orthorhombic YAcCr2O8 in F222 was studied in HSE06, where its largest magnitude of the magnetisation integrated over one Cr-centred atomic sphere equals 0.79 μ_B.
Within r2SCAN+rVV10, chalcopyrite ZnSnSb2 is found to have a mean coefficient of linear thermal expansion at 100 K of 4.0 ppm/K, a mean coefficient of linear thermal expansion at 200 K of 6.2 ppm/K, a mean coefficient of linear thermal expansion at 300 K of 6.8 ppm/K, a mean coefficient of linear thermal expansion at 400 K of 7.0 ppm/K, a mean coefficient of linear thermal expansion at 500 K of 7.1 ppm/K and a mean coefficient of linear thermal expansion at 700 K of 7.2 ppm/K.